Computed values

| formula | method | density of states within about 0.4 eV of the Fermi energy [states/eV per atom] |
|---|---|---|
| rock-salt ZnTe | AM05 | 0.452 |
| Au | LDA | 0.302 |